Formula; Symmetry; Case; Functional; Remark; Seebeck coefficient α for a doping density of 1e+18/cm³ at 600 K [uV/K]; Seebeck coefficient α for a doping density of 1e+19/cm³ at 600 K [uV/K]; Seebeck coefficient α for a doping density of 1e+20/cm³ at 600 K [uV/K]; Seebeck coefficient α for a doping density of 1e+21/cm³ at 600 K [uV/K]
SrBi2Ta2O9; Cmc21; electrons; r²SCAN + spin-orbit coupling; -; -632; -435; -243; -91
Y2ScN3; P-3m1; holes; r²SCAN + spin-orbit coupling; The undoped crystal's own electrons and holes change the coefficient by 10 μV/K or more up to 10¹⁹ per cm³ at 600 K and up to 10¹⁹ at 900 K, and the second set's often at heavier doping and lower temperature too. Those values, of which some even have their sign reversed, hang on the gap, and on giving electrons and holes the same relaxation time. r2SCAN usually makes a gap too narrow. HSE06 gives these bands a gap of 0.98 eV; 164; 398; 222; 82